Calculated properties

[r2SCAN+rVV10] C12H14Cl2N6O4 (space group P-1): volume of the unit cell = 762.3 Å³, number of formula units Z = 2
[PET-OMat-S (machine-learned potential)] C15 HfW2: volume of the unit cell = 441.8 Å³, number of formula units Z = 8
[r2SCAN meta-GGA] RuZn6 (space group Fm-3m): volume of the unit cell (Z = 4) = 416.6 Å³
[r2SCAN meta-GGA] Sr4PbSe5 (space group I4/m): volume of the unit cell = 612.5 Å³, number of atoms in the cell = 20
[r2SCAN meta-GGA] Ni3CuZn4 (space group Pmm2): volume of the unit cell (8 atoms) = 94.32 Å³, volume per atom = 11.79 Å³
[HSE06 hybrid DFT] Rb3RhF6 (space group P-3m1): volume of the unit cell (Z = 1) = 232.6 Å³, volume per atom = 23.26 Å³
[r2SCAN+U+rVV10] FeThBr6 (space group C2/c): volume of the unit cell (32 atoms) = 1040 Å³
[HSE06 hybrid DFT] Li6ZnV3O3H6F23 (space group R3): volume of the unit cell (hexagonal axes) = 3242 Å³, number of atoms in the cell = 126
[r2SCAN+rVV10] PrB2O4Cl (space group P-1): volume of the unit cell = 209.1 Å³, number of atoms in the cell = 16
[r2SCAN meta-GGA] Na4MnO2Te2 (space group P4_2/mmc): volume of the unit cell = 486.4 Å³, number of atoms in the cell = 18, volume per atom = 27.02 Å³
[SG4] AgSb3 (space group P4/mmm): volume of the unit cell (4 atoms) = 95.01 Å³, volume per atom = 23.75 Å³
[r2SCAN meta-GGA] ReSi7O16 (space group P1): volume of the unit cell (24 atoms) = 372.0 Å³, volume per atom = 15.50 Å³
[r2SCAN+rVV10] Mn5PtAs2 (space group Amm2): volume of the unit cell = 249.4 Å³, number of formula units Z = 2
[r2SCAN meta-GGA] Hf5Ga2Ge3 (space group R-3m): volume of the unit cell (hexagonal axes) = 606.3 Å³, number of formula units Z = 3
[HISS] Hf3ZrRh2 (space group P4mm): volume of the unit cell = 112.5 Å³, number of atoms in the cell = 6
[r2SCAN meta-GGA] Li6Ca3Mg2O8 (space group R3m): volume of the unit cell (hexagonal axes, Z = 3) = 574.0 Å³